GaTi₃N₂ in P6₃/mmc, no. 194 was studied in DFT-r2SCAN, where its formation energy per atom equals -1.5 eV per atom. Within DFT-r2SCAN, Ru₂PdZn₉ in P4/mmm, no. 123 is found to have a formation energy per atom of -0.2 eV per atom. Within r2SCAN+rVV10, Mg₃SnTe₄ in I4̄2m, no. 121 is found to have a formation energy per atom of -0.7 eV per atom. Y3Ga5O12 in Ia-3d was studied in r2SCAN0, where its formation energy per atom equals -2.9 eV per atom. Ba₃Mo₂O₈ in C2, no. 5 was studied in r2SCAN+U, where its formation energy per atom equals -2.6 eV per atom. Within r2SCAN+SOC, Rb2GeF4Br2 in I4/mmm is found to have a formation energy per atom of -2.4 eV per atom. Within DFT-r2SCAN, YCo₂GeP in I4mm, no. 107 is found to have a formation energy per atom of -0.8 eV per atom. ordered Mg₀.₅Zn₀.₅Ga₂ in P1̄, no. 2 was studied in DFT-r2SCAN, where its formation energy per atom equals 0.0 eV per atom. Within DFT-r2SCAN, Lu₅Cu₄Zr₁₀N₂₀ in Cm, no. 8 is found to have a formation energy per atom of -1.5 eV per atom. Within DFT-HSE06, LaScGa2 in P4/mmm is found to have a formation energy per atom of -0.6 eV per atom. Ti₅Sb₃ in P6₃/mcm, no. 193 was studied in DFT-r2SCAN, where its formation energy per atom equals -0.5 eV per atom. Within DFT (LDA), Pt2Co in I4/mmm is found to have a formation energy per atom of -0.1 eV per atom.